Calculated properties

compound  symmetry  method  cell volume (12 atoms) [Å³]  volume per atom [Å³]
HoMnIn4  Pmma, no. 51  PBE  277.3  23.11